DFT results

Calculations on monoclinic gallium aluminum telluride (GaAlTe2) [Cm, #8] with r2SCAN+rVV10 yield a magnetic moment of 0.00 μB per formula unit.